First-principles data

r²SCAN+rVV10 run on zinc-blende manganese(II) sulfide finished: total spin moment = 0.00 μB per formula unit
r²SCAN+D3 run on MgBr2·9H2O (C2/c, #15) finished: total spin moment = 0.00 μB per formula unit
r2SCAN run on NaMgH3 (R-3) finished: total spin moment = 0.00 μB per formula unit
PBE run on Ni3Ru2Re2O12 (C2/m, #12) finished: total spin moment = 0.00 μB per formula unit
WC run on Co5GaAs (P4/mmm, #123) (remark: another spin order may be lower) finished: total spin moment = 4.19 μB per formula unit
r2SCAN run on CuFe2Ge2N5 (C2, #5) finished: total spin moment = 0.00 μB per formula unit
r2SCAN run on YMnCuP2 (I-4m2, #119) (remark: not the ground state) finished: total spin moment = 3.05 μB per formula unit
rev-vdW-DF2 run on RbVOI4 (C2/m, #12) finished: total spin moment = 0.5 μB per formula unit
r²SCANh run on GdScS3 (Pnma, #62) (remark: in its own antiferromagnetic order) finished: total spin moment = 0.00 μB per formula unit
r2SCAN run on CoGeAs2 (Cmce, #64) finished: total spin moment = 0.00 μB per formula unit
HSE06+D3 run on (SOF3)(BF4) (R3, #146) finished: total spin moment = 0.00 μB per formula unit
r2SCAN run on Mg8Au6Al (Pm-3m, #221) finished: total spin moment = 0.00 μB per formula unit
r2SCAN run on Mn3Co2 (I4/mmm, #139) finished: total spin moment = 0.00 μB per formula unit
r2SCAN run on Zn2GeN2 (I4_1/amd, #141) finished: total spin moment = 0.00 μB per formula unit
r2SCAN run on FrMnBr2Cl (Cmcm, #63) (remark: not the ground state) finished: total spin moment = 5.0 μB per formula unit
PBEsol run on PtNi5 (P-6m2, #187) (remark: another spin order may be lower) finished: total spin moment = 3.57 μB per formula unit
PBE run on chromium(III) telluride (P-31c, #163) finished: total spin moment = 6.0 μB per formula unit
r²SCAN+rVV10 run on InSbS (C2/m, #12) finished: total spin moment = 0.00 μB per formula unit
PBE run on CrB-type VB (Cmcm) finished: total spin moment = 0.00 μB per formula unit
r²SCAN+rVV10 run on Ba2ZrRuO6 (P4/mmm) (remark: another spin order may be lower) finished: total spin moment = 2.16 μB per formula unit
r2SCAN run on BaVNiAs2 (I-4m2) (remark: another spin order may be lower) finished: total spin moment = 1.11 μB per formula unit
LDA run on VSn3Se8 (P2/m) (remark: another spin order may be lower) finished: total spin moment = 0.76 μB per formula unit
optB86b-vdW run on TlSiP (P-3m1, #164) finished: total spin moment = 0.00 μB per formula unit
PBEsol run on Co2FeSi (Fm-3m) finished: total spin moment = 5.15 μB per formula unit
r2SCAN run on L21-Ni2TiAl finished: total spin moment = 0.00 μB per formula unit
PBEsol run on chromium diantimonide (Pnn2, #34) finished: total spin moment = 0.00 μB per formula unit
r2SCAN run on La3Ir2Zn (Pnma) finished: total spin moment = 0.00 μB per formula unit
r2SCAN run on Ni4GeSi (P-6, #174) finished: total spin moment = 0.00 μB per formula unit
PBEsol run on Ti2TaVO8 (P1, #1) (remark: another spin order may be lower) finished: total spin moment = 2.00 μB per formula unit
PBE run on MnAu2 (I4/mmm, #139) finished: total spin moment = 4.04 μB per formula unit
r2SCAN run on Ca2Mn2As2PH (Cmcm, #63) finished: total spin moment = 0.00 μB per formula unit
r2SCAN run on Fe5Rh4Pt (P4/mmm) finished: total spin moment = 0.00 μB per formula unit